When Pd3PtMo2 [Pmm2] is calculated with HSE12s, the unit cell volume (6 atoms) is 87.58 Å³. We ran r2SCAN+U on Fe10V9O30 [P1] and found that its conventional cell volume (49 atoms) is 502.2 Å³. We ran r2SCAN on V2Zn3HgGa2 [Fmmm] and found that its cell volume is 471.4 Å³ and its number of formula units Z is 4. When HgK4AsP [R3m] is calculated with PET-MAD-S 1.6 (machine-learned potential), the unit cell volume (hexagonal axes) is 772.4 Å³ and the number of atoms in the cell is 21. When ErScWO6 [P312] is calculated with r2SCAN, the unit cell volume is 112.7 Å³ and the number of formula units Z is 1. When MgSi3 [P2_1/m] is calculated with r2SCAN, the cell volume (Z = 8) is 652.2 Å³. When AgCrS2 [R3m] is calculated with r2SCAN, the cell volume V (hexagonal axes, Z = 3) is 219.8 Å³. When Sr2BaF6 [I4/mmm] is calculated with PBE0, the unit cell volume is 314.6 Å³ and the number of formula units Z is 2. We ran PBE on CaLaAl8 [Cmmm] and found that its cell volume is 426.8 Å³ and its number of formula units Z is 2. When NaKZnS2 [P3m1] is calculated with PET-OMat-S (machine-learned potential), the conventional cell volume is 125.7 Å³ and the number of atoms in the cell is 5. We ran HSE06 on Mn3TeO6 [R-3] and found that its cell volume V (hexagonal axes) is 726.0 Å³, its number of atoms in the cell is 60 and its volume per atom is 12.10 Å³. When GaRuCl6 [R-3] is calculated with CHGNet 0.3.0 (machine-learned potential), the volume of the conventional unit cell (hexagonal axes) is 532.8 Å³ and the number of formula units Z is 3. We ran vdW-DF2 on IrYP [P-6m2] and found that its cell volume is 61.14 Å³, its number of formula units Z is 1 and its volume per atom is 20.38 Å³. When Co2TaMg [Fm-3m] is calculated with EAM (force field), the unit cell volume is 243.9 Å³, the number of atoms in the cell is 16 and the volume per atom is 15.24 Å³. We ran HSE06 on Mn3Li8Ge4O15 [Cm] and found that its conventional cell volume is 675.6 Å³, its number of formula units Z is 2 and its volume per atom is 11.26 Å³. When Pb2SbNbO6 [Amm2] is calculated with PBEsol, the volume of the unit cell is 310.0 Å³ and the number of atoms in the cell is 20. We ran PET-OMat-S (machine-learned potential) on AgRh2Sc [P4/mmm] and found that its unit cell volume is 64.22 Å³ and its number of atoms in the cell is 4. When GaBP2 [P-4m2] is calculated with optPBE-vdW, the cell volume V is 64.41 Å³ and the number of formula units Z is 1. When WCaN3 [C2/m] is calculated with r2SCAN, the unit cell volume (Z = 4) is 289.4 Å³. When Ga3PAs2 [P3m1] is calculated with AM05, the unit-cell volume is 133.4 Å³ and the number of formula units Z is 1. We ran PBEsol on ZrTiO [P3m1] and found that its volume of the conventional unit cell (3 atoms) is 41.55 Å³. When Al2In6As5PSb2 [Imm2] is calculated with r2SCAN, the unit-cell volume is 905.0 Å³, the number of formula units Z is 2 and the volume per atom is 28.28 Å³. We ran optB88-vdW on TlBiCl6 [C2/m] and found that its unit cell volume (Z = 2) is 469.3 Å³. We ran r2SCAN+U on Mo2Fe5Na3O10 [P-1] and found that its cell volume is 215.2 Å³, its number of formula units Z is 1 and its volume per atom is 10.76 Å³. We ran HSE06 on Au3CsSe2 [P-3m1] and found that its unit cell volume (Z = 1) is 206.6 Å³. When CdPb3S3Se [R3m] is calculated with PBEsol, the conventional cell volume (hexagonal axes, Z = 3) is 593.0 Å³. When ZnBeMgTe3 [P3m1] is calculated with HSE06, the volume of the unit cell is 169.2 Å³ and the number of formula units Z is 1. When Pt2Ho3 [P4/mbm] is calculated with r2SCAN, the cell volume V (Z = 2) is 230.1 Å³. When Ru2O5 [C2/m] is calculated with r2SCAN+rVV10, the unit cell volume (Z = 4) is 310.2 Å³. We ran PBEsol on ordered Hf0.5Ti0.5O2 [Cm] and found that its unit cell volume (24 atoms) is 315.3 Å³ and its volume per atom is 13.14 Å³. When Zn2P2Se5S [P1] is calculated with rVV10, the conventional cell volume is 230.8 Å³, the number of atoms in the cell is 10 and the volume per atom is 23.08 Å³. When ordered Mg0.5Zn0.5Se [P-6m2] is calculated with MACE-MPA-0+D3(BJ) (machine-learned potential), the cell volume is 92.59 Å³, the number of atoms in the cell is 4 and the volume per atom is 23.15 Å³.